Computed values

crystal & symmetry & case & theory & remark & net magnetic moment μ [μB/atom] & observed \\
\hline
RhFeF & P2/m, No. 10 & - & r2SCAN & - & 0.0 & - \\
Nb3GaN6 & Ia-3, No. 206 & - & r2SCAN & - & 0.0 & - \\
Bi3Ru3O11 & Pn-3 & - & r2SCAN & - & 0.0 & - \\
Hf2CN & R-3m & - & r2SCAN & - & 0.0 & - \\
IrMnBaAs2 & I-4m2, No. 119 & - & r2SCAN & - & 0.0 & - \\
Ru3Ge7 & Im-3m, No. 229 & - & r2SCAN & - & 0.0 & - \\
AlPt5Fe2 & Pbam, No. 55 & - & r2SCAN & - & 0.0 & - \\
CmPt2 & Fd-3m, No. 227 & pressurized to 12 GPa & r2SCAN & - & 2.3 & - \\
UTl3Sb3S8 & R-3m, No. 166 & - & r2SCAN+rVV10 & - & 0.0 & - \\
K6MnS4 & P63mc & - & r2SCAN & - & 0.0 & - \\
Ru2K4OF10 & I4/mmm, No. 139 & - & r2SCAN & - & 0.0 & - \\
MnAl3 & P42/mnm & -0.8% biaxial strain in the (001) plane & PBEsol & - & 0.2 & - \\
U2Cs2S5 & Cmce, No. 64 & - & r2SCAN+rVV10 & - & 0.0 & - \\
FeNbF6 & P-1 & - & r2SCAN+U & - & 0.4 & - \\
Al4Cu5Co(010) slab & C2/m, No. 12 & film thickness 4.0 Å & PBEsol & - & 0.1 & - \\
VRhGa2 & P4/nmm & - & r2SCAN & - & 0.0 & - \\
hexagonal close-packed thulium & - & - & r2SCAN & 4f moments left out & 0.6 & saturation moment per atom 7.14 μB (extrapolated to 0 K) \\
Zn5Co2La & Immm, No. 71 & - & r2SCAN & - & 0.0 & - \\
Ni4DyAs3 & P4/mmm, No. 123 & - & r2SCAN & 4f moments left out & 0.0 & - \\
CrS & P63/mmc & - & r2SCAN+SOC & not the ground state & 2.0 & - \\
Cu10Ni5Co & Cmmm, No. 65 & - & PBEsol & - & 0.2 & - \\
PaCs2Se3 & Cmcm, No. 63 & - & r2SCAN+rVV10 & - & 0.2 & - \\
Fe9W2Sc & R-3m, No. 166 & - & r2SCAN & - & 1.7 & - \\
Mg2MnTi3S8 & R-3m & - & r2SCAN & - & 0.5 & - \\
CuNbHf2 & P4/mmm, No. 123 & - & r2SCAN & - & 0.0 & - \\
LiBaGdS3 & C2/m & - & r2SCAN & - & 0.0 & - \\
PbPa2C & P63/mmc, No. 194 & - & r2SCAN & - & 0.0 & - \\
MnMgSe2 & P4/mmm, No. 123 & pressurized to 5 GPa & HSE06 & not the ground state & 1.2 & - \\
Cu2BeSiTe4 & I-4 & - & r2SCAN & - & 0.0 & - \\
Zr3Si2 & P4/mbm, No. 127 & - & revTPSS & - & 0.0 & - \\
V2TaSb & Ama2, No. 40 & - & r2SCAN & - & 0.0 & - \\
KPuO(PO4) & C2/c & - & r2SCAN+U & - & 0.5 & - \\